Calculated properties

[HISS] CrIrNiPt in Pmmm (remark: another spin order may be lower): net magnetic moment = 4.58 μB per formula unit
[GGA-PBEsol] HfN4Zr3 in Pm-3m: magnetic moment = 0.00 μB/formula unit
[r²SCAN+rVV10] PbI2 in R3m: net magnetic moment = 0.00 μB/formula unit
[r²SCAN] Ca7N6V in Pbcn: net magnetic moment = 0.00 μB per formula unit
[r²SCAN] W2CrCu3 in Pma2: total magnetic moment = 0.00 μB per formula unit
[DFT-LDA] V2CoOs in P4/mmm (remark: other calculations of this phase find no net moment): magnetic moment = 2.03 μB/formula unit
[r²SCAN+U+rVV10] FeBr2·2H2O in C2/m: net magnetic moment = 0.00 μB per formula unit
[r²SCAN] BeMnS2 in I-42d: magnetic moment per formula unit = 0.00 μB
[r²SCAN] Cu2F8Zn in P4/mcc: total magnetic moment = 0.00 μB/formula unit
[r²SCAN] CIrY in P213: magnetic moment per formula unit = 0.00 μB
[revPBE] BiFeO3 in R3m (remark: other calculations of this phase find no net moment): magnetic moment = 3.40 μB/formula unit
[GGA-PBEsol] O3PbRuS in Amm2 (remark: another spin order may be lower): total magnetic moment per formula unit = 1.15 μB
[DFT-LDA] MnSe in P63/mmc (remark: not the ground state): magnetic moment = 2.92 μB per formula unit
[r²SCAN] Al2Si5C5N2 in R3m: net magnetic moment = 0.00 μB/formula unit
[r²SCAN] C3Cr2Ti2 in C2/m: total magnetic moment = 0.00 μB per formula unit
[r²SCAN+rVV10] Ag3GeTe4 in I-42m: net magnetic moment = 0.00 μB/formula unit
[HSE] CrK3O8 in I-42m (remark: the magnetic order is undecided): net moment per formula unit = 1.00 μB
[r²SCAN] O3SrTi in R3c: total magnetic moment per formula unit = 0.00 μB
[GGA-PBE] BaSc6Sb4 in I4/mmm: net moment per formula unit = 0.00 μB
[GGA-PBE] AgAl2LiS4 in Pc: total magnetic moment = 0.00 μB per formula unit
[r²SCAN] NiS8Zr4 in C2/m: total spin moment per formula unit = 0.00 μB
[r²SCAN] O3RbV in Pbcm: magnetic moment = 0.00 μB per formula unit
[GGA-PBEsol] Hg2Pt in P4/mmm: net magnetisation = 0.00 μB per formula unit
[r²SCAN] MoNi4P in C2/m (remark: the magnetic order is undecided): magnetic moment = 0.93 μB per formula unit